Computed values

TlLaTe2 (space group R-3m)
functional: r2SCAN+rVV10
density: 6.63 g/cm³
energy above competing phases: -5 meV/atom
cohesive energy: 4.20 eV/atom

AlGaN2 (space group P3m1, no. 156), under biaxial strain of +1% in the (11-20) plane
functional: HSE06@PBE
calculated smallest direct gap: 3.991 eV

Ag4GdIn (space group F-43m, no. 216)
functional: r2SCAN
energy of formation: -0.24 eV/atom

KCuThS3 (space group Cmcm)
functional: r2SCAN
electronic permittivity: 5.15
lowest optical vibration: 49 cm⁻¹
highest vibration at Γ, with the longitudinal shift: 335 cm⁻¹
frequency of Cu in step with its own copies: 127 cm⁻¹

c-BP, under biaxial strain of +1.5% in the (001) plane
functional: PBEsol
longitudinal speed of sound in a polycrystal: 11.16 km/s
transverse speed of sound in a polycrystal: 7.332 km/s
elastic Debye temperature: 1050 K
measured: unstrained BP (F-43m): Debye temperature 985 K

CdF3Tl (space group Pnma, no. 62)
functional: r2SCAN+rVV10
density: 7.74 g/cm³
energy above competing phases: 30 meV/atom
cohesive energy: 3.52 eV/atom
measured: CdF3Tl (perovskite (cubic), Pm-3m): density 7.309 g/cm³ (298 K, X-ray)

IrAu3Zn4 (space group Im-3m)
functional: r2SCAN
volume: 15.0 Å³/atom

CaO3Si (space group R-3c, no. 167)
functional: PBEsol
lowest optical phonon at the zone centre (negative if imaginary): 119.9 cm⁻¹
mean lattice thermal conductivity at 300 K: 5.120 W/(m K)
lattice thermal conductivity across the c axis at 300 K: 5.296 W/(m K)
lattice thermal conductivity along the c axis at 300 K: 4.767 W/(m K)
mean lattice thermal conductivity at 300 K with a single isotope of each element: 5.135 W/(m K)
measured: CaO3Si (wollastonite, P-1): thermal conductivity 2.6 W/(m K) (ceramic), thermal conductivity 2.5 W/(m K)